First-principles data

Q: What does r2SCAN give for Pt2RhCr (space group #123) (remark: metallic, and in good metals electrons carry most of the heat)?
A: The bulk-to-shear modulus ratio is 1.91, the longitudinal wave speed c_L is 5.04 km/s, the transverse acoustic velocity is 2.80 km/s, the average sound velocity is 3.12 km/s, the Debye temperature (Θ_D) is 382 K and the lower limit of lattice thermal conductivity is 1.0 W/(m·K).

Task: estimate the r2SCAN result for AlYGeO5 (space group #55).
Answer: calculated Kane energy parameter of the lowest vertical band-to-band transition 3.62 eV

Q: What does r2SCAN give for Al3Ru2Ni (space group #65) (remark: metallic, and in good metals electrons carry most of the heat)?
A: The electronic part of the thermal conductivity at 300 K derived from the electrical resistivity via the W–F law is 150 W/(m·K), the bulk-to-shear modulus ratio is 1.61, the longitudinal wave speed c_L is 7.12 km/s, the transverse acoustic velocity is 4.15 km/s, the average sound velocity is 4.60 km/s, the Debye temperature (Θ_D) is 586 K and the lower limit of lattice thermal conductivity is 1.6 W/(m·K).

Q: What does PBEsol give for NaPtPO4 (space group I4/mcm)?
A: The mean atomic volume is 15 Å³/atom.

Task: estimate the PBE+D3 result for Bi2Ba3TeO9 (space group #165).
Answer: ΔE_f -2.0 eV atom⁻¹

Task: estimate the r2SCAN+rVV10 result for AgCuZnAlSe4 (space group I-4).
Answer: minimum ħω_p over polarizations 1.88 eV, ratio of the second-largest to the largest principal plasma energy 1, solar absorptance of a flat surface 73 %, visible light transmittance of a film 10 nm thick 88 %, −ε′/ε″ (1064 nm) 0.57 and power reflection coefficient at 1064 nm 46 %

Task: estimate the r2SCAN result for W3C2 (space group #62).
Answer: D_calc 16.84 g/cm³, E_hull (compound itself excluded from the hull) 265 meV/atom, cohesive energy of the solid 7.70 eV atom⁻¹ and Fermi-level density of states 0.38 per eV per atom

Task: estimate the r2SCAN result for Pd5Au6In (space group Cmmm).
Answer: Pd 4d orbital occupancy per atom 9.4, normalized first moment of the occupied Pd 4d projected density of states about E_F -2.22 eV, Au 5d orbital occupancy per atom 9.7, normalized first moment of the occupied Au 5d projected density of states about E_F -4.26 eV, In 5s orbital occupancy per atom 1.2 and normalized first moment of the occupied In 5s projected density of states about E_F -6.57 eV